Simulation summary

When Sr8V6O19 [C2] is calculated with r2SCAN+U, the incompressibility is 141 GPa.
When a native Sr interstitial in perovskite SrHfS3 (in the growth that favours it most) is calculated with r2SCAN with HSE06 band edges (remark: further charges may be stable), the energy of formation for net charge +2 with the electron chemical potential at the VBM is -1.05 eV, the energy of formation for net charge +1 with the electron chemical potential at the VBM is 1.26 eV and the energy of formation for net charge 0 with the electron chemical potential at the VBM is 3.58 eV.